{"compound": "TaNb2N3", "space_group": "Amm2, #38", "method": "DFT (PBE)", "volume of the conventional unit cell (12 atoms) [Å³]": 131.3, "volume per atom [Å³]": 10.94}
{"compound": "Cs3TlF4", "space_group": "R3m, #160", "method": "DFT (r2SCAN)", "volume of the conventional unit cell (hexagonal axes, Z = 3) [Å³]": 633.0, "volume per atom [Å³]": 26.37}
{"compound": "CsSnF3", "space_group": "Pnma, #62", "method": "DFT (r2SCAN)", "volume of the conventional unit cell (Z = 4) [Å³]": 447.4}
{"compound": "AlB7P8", "space_group": "P-6m2, #187", "method": "PBE+D3(BJ)", "volume of the conventional unit cell [Å³]": 258.1, "number of formula units Z": 1}
{"compound": "full-Heusler ZrRu2Sn", "method": "PET-OMat-S (machine-learned potential)", "volume of the conventional unit cell (Z = 4) [Å³]": 270.8, "volume per atom [Å³]": 16.93}
{"compound": "cubic perovskite YAlO3", "method": "PBEsol+D3(BJ)-ATM", "volume of the conventional unit cell [Å³]": 48.90, "number of formula units Z": 1}
{"compound": "W3ReSe8", "space_group": "Pmm2", "method": "rev-vdW-DF2", "volume of the conventional unit cell [Å³]": 251.1, "number of formula units Z": 1, "volume per atom [Å³]": 20.93}
{"compound": "Rb2Sn2O3", "space_group": "R-3m, #166", "method": "hybrid DFT (HSE06)", "volume of the conventional unit cell (hexagonal axes, 21 atoms) [Å³]": 496.9}
{"compound": "Pb2HfSnS6", "space_group": "Pmm2, #25", "method": "DFT (PBE)", "volume of the conventional unit cell (Z = 1) [Å³]": 274.8}
{"compound": "TiNbGe2", "space_group": "Amm2", "method": "DFT (LDA)", "volume of the conventional unit cell [Å³]": 128.0, "number of atoms in the cell": 8}
{"compound": "Au3Ag3In2", "space_group": "P3m1, #156", "method": "DFT (PBEsol)", "volume of the conventional unit cell (Z = 1) [Å³]": 149.1, "volume per atom [Å³]": 18.64}
{"compound": "Ba4AuGa", "space_group": "P4/mmm", "method": "WC", "volume of the conventional unit cell (Z = 1) [Å³]": 232.2}
{"compound": "BeMg3Te4", "space_group": "Cm, #8", "method": "DFT (PBEsol)", "remark": "doubtful: two programs disagree under PBEsol", "volume of the conventional unit cell [Å³]": 483.4, "number of formula units Z": 2}
{"compound": "rock-salt YTe", "space_group": "Fm-3m", "method": "DFT (r2SCAN)", "volume of the conventional unit cell (8 atoms) [Å³]": 234.3}
{"compound": "Na7In2IO10", "space_group": "C2/m, #12", "method": "DFT (r2SCAN)", "volume of the conventional unit cell [Å³]": 495.2, "number of formula units Z": 2}
{"compound": "AgPbSeF", "space_group": "P4/nmm, #129", "method": "DFT (r2SCAN)", "volume of the conventional unit cell [Å³]": 162.3, "number of atoms in the cell": 8, "volume per atom [Å³]": 20.28}
{"compound": "γ-CuI", "space_group": "F-43m", "method": "PET-OMAD-S+D3(BJ) (machine-learned potential)", "volume of the conventional unit cell [Å³]": 203.0, "number of atoms in the cell": 8}
{"compound": "ZnP2", "space_group": "Pna2_1, #33", "method": "MS-PBEl", "volume of the conventional unit cell [Å³]": 239.0, "number of atoms in the cell": 12, "volume per atom [Å³]": 19.92}
{"compound": "Fe2Au6Ni", "space_group": "C2/m, #12", "method": "MACE-MPA-0 (machine-learned potential)", "volume of the conventional unit cell [Å³]": 290.2, "number of atoms in the cell": 18}
{"compound": "ilmenite-type MgGeO3", "space_group": "R-3, #148", "method": "DFT (PBE)", "volume of the conventional unit cell (hexagonal axes, Z = 6) [Å³]": 302.2}
{"compound": "NaLiCa2I6", "space_group": "R3, #146", "method": "hybrid DFT (HSE06)", "volume of the conventional unit cell (hexagonal axes) [Å³]": 1138, "number of formula units Z": 3, "volume per atom [Å³]": 37.95}
{"compound": "SiS", "space_group": "Imma, #74", "method": "rev-vdW-DF2", "volume of the conventional unit cell [Å³]": 190.6, "number of formula units Z": 4}
{"compound": "Cs2HfCl4Br2", "space_group": "C2/m, #12", "method": "PET-MAD-S 1.6 (machine-learned potential)", "volume of the conventional unit cell [Å³]": 587.4, "number of formula units Z": 2}
{"compound": "NiAg8", "space_group": "I4/mmm, #139", "method": "EAM (force field)", "volume of the conventional unit cell [Å³]": 297.9, "number of formula units Z": 2, "volume per atom [Å³]": 16.55}